Calculations on Ti4Fe4CoIr3In4 (P-43m) with SevenNet-0 (machine-learned potential) (remark: doubtful: the cell and its end members may not have kept one structure) yield a TiFeIrIn–TiFeCoIn mixing energy (F-43m endmembers as reference) of 1.614 meV/atom.